Computed values

With r²SCAN, we obtain for α-AgSO4 in C2/c an Ag 4d orbital occupancy per atom of 9.4, an occupied Ag 4d band centre relative to the VBM of -2.86 eV, a S 3p orbital occupancy per atom of 1.2, an occupied S 3p band centre relative to the VBM of -6.84 eV, an O 2p orbital occupancy per atom of 4.8 and an occupied O 2p band centre relative to the VBM of -3.73 eV.

When CdCr2S4 (Fd-3m) is measured, the optical gap is 1.6 eV (spinel, 300 K, approximate). Calculations on spinel CdCr2S4 in Fd-3m with r2SCAN0 yield a theoretical band gap Eg of 3.02 eV.

With r2SCAN+rVV10, we obtain for K2CuTaSe4 in Fddd a first-order pressure coefficient of the electronic gap of -10.5 meV/GPa, a theoretical ∂Eg/∂(ln V) of 0.23 eV, a theoretical slope of the minimum direct gap vs. ln(V/V0) of 0.01 eV and a K of 21.5 GPa.

With r²SCAN, we obtain for La2Rh3PdGe4 in P-4m2 a net magnetic moment μ of 0.00 μB/atom.